## Y$_{2}$CaSe$_{4}$ in Fd-3m
DFT-PBE results
unit cell volume (56 atoms): 1739 Å³